DFT results

Rb3SmY2Se6 (C2/m, no. 12) was studied in r2SCAN+rVV10, where its volume equals 31 Å³/atom.
Within r²SCAN, ScRh4Sn2 (R-3m, no. 166) is found to have a states at the Fermi level of 0.27 per eV per atom.